| formula | symmetry | system | theory | remark | result |
|---|---|---|---|---|---|
| ScNiZn11 | C2/m | - | r2SCAN | - | nearest-neighbour bond length d(Ni–Zn) 2.48 Å; shortest Zn–Zn bond length 2.49 Å; nearest-neighbour bond length d(Sc–Zn) 3.02 Å |
| HfTa5Ru6 | Cmmm | - | r2SCAN | - | plasma frequency 4.34 eV; square root of the mean-square Fermi velocity 3.46 ×10⁵ m/s; product of electrical resistivity ρ and carrier mean free path λ 10.3 ×10⁻¹⁶ Ω m²; smallest intraband plasma frequency 3.68 eV; largest principal value of ω_p 5.20 eV; ρλ product along the best axis 6.69 ×10⁻¹⁶ Ω m² |
| AlIrF6 | P21/c | - | r2SCAN | - | ΔE_f -2.7 eV per atom |
| Bi3SbO7 | P-1 | V_{O} center, Wyckoff site 2i, x = 0.47, y = 0.38, z = 0.18 | r2SCAN with HSE06 band edges | further charges may be stable | (+2/0) defect level above the top of the valence band 2.11 eV; (+2/0) defect level below the bottom of the conduction band 1.42 eV |
| Rb2AuCdO | P21/m | - | r2SCAN+rVV10 | - | small-sphere absorption in water over the 400–700 nm range 22 μm²/μm³; small-sphere absorption in water over the 700–1350 nm range 6.7 μm²/μm³ |
| Ta2ReOs | Fm-3m | - | r2SCAN | - | ρ 19.12 g cm⁻³; energy relative to the most stable decomposition products 28 meV atom⁻¹; E_coh per atom 8.32 eV per atom; density of states at the Fermi energy 0.61 per eV per atom |
| actinium oxyfluoride | F-43m | - | r2SCAN+rVV10 | - | magnetization M 0.0 Bohr magnetons per atom |
| GaIn6P2As5 | R3m | - | PBEsol | - | mean atomic volume 27 Å³ per atom |
| Ti2Ta3Al3 | Pmmm | - | r2SCAN | - | G 66.3 GPa; tensile modulus 173 GPa; Poisson's ratio 0.31; ρ 8.94 g cm⁻³; bulk modulus of elasticity 150 GPa; A_U 3.0 |
| V2C | Pbcn | - | r2SCAN | - | small-sphere absorption in water over the 400–700 nm range 12 μm²/μm³; small-sphere absorption in water over the 700–1350 nm range 3.9 μm²/μm³ |
| Rb3Pu3VS8 | R-3m | - | r2SCAN+rVV10 | - | D(E_F) with spin-orbit interaction 0.68 per eV per atom |
| Na2TiSiS5 | Cmc21 | - | r2SCAN + spin-orbit coupling | - | SOC-induced valence-band spin splitting 0.00 meV; conduction-band spin splitting Δ_c 0.00 meV |
| Sr2AuSi3 | Fmmm | - | r2SCAN | - | bulk modulus B 70 GPa |
| MgNiIn5 | P4/mmm | - | r2SCAN | - | ΔE_f -0.1 eV per atom |
| CuTiSn2S5 | Cmc21 | - | r2SCAN+rVV10 | - | DOS at the Fermi level 0.15 per eV per atom |
| ZrRuRhGa | F-43m | - | SevenNet-l3i5 (machine-learned potential) | - | minimum optical phonon frequency ω_min at the Γ point (imaginary modes negative) 116.2 cm-1 |
| BeZn4S5 | I-4m2 | - | r2SCAN | - | reciprocal of the direction-averaged inverse hole effective mass 0.447 m_0 |
| Zr4GeC2Bi | P-6m2 | - | r2SCAN | - | R(450 nm) 46 %; R(550 nm) 52 %; R(633 nm) 51 %; R(650 nm) 51 % |
| CaCe2O4 | Fd-3m | - | HSE06 | - | maximum local spin moment 0.972 Bohr magnetons |
| Ba4PaRu3O12 | Cm | - | r2SCAN shifted to the HSE06 gap | - | refractive index along c* at a wavelength of 589 nm 2.53; refractive index n along [010] at λ = 589 nm 2.19; n_a(589 nm) 2.58 |
| Y4CN | Imma | (110) surface, ending in Y4CN over Y4CN | r2SCAN | - | average surface stress (f_xx + f_yy)/2 (positive in tension) 1.3 N/m |
| R3m BaTiO3(11-20) on Cmcm KCuO2(110) | - | - | r2SCAN+rVV10 | - | ideal work of separation (W_sep) 0.49 J/m^2; minimum distance across the interface d_min 2.49 Å |
| Sm2OSeF2 | P63/m | - | r2SCAN | - | root mean square atomic displacement (Sm, ∥ c, 298 K) 0.065 Å; r.m.s. amplitude of thermal vibration of Sm transverse to the c-axis at T = 298 K 0.071 Å; root mean square atomic displacement (O, ∥ c, 298 K) 0.075 Å; r.m.s. amplitude of thermal vibration of O transverse to the c-axis at T = 298 K 0.076 Å; root mean square atomic displacement (Se, ∥ c, 298 K) 0.078 Å; r.m.s. amplitude of thermal vibration of Se transverse to the c-axis at T = 298 K 0.081 Å |
| ordered Mg0.75Cd0.25Sb2 | C222 | temperature: 600, bands: hse06, carriers: electrons, doping: 19 | perturbation theory (r2SCAN) | - | electronic relative permittivity ε_el provided to AMSET 14.4 |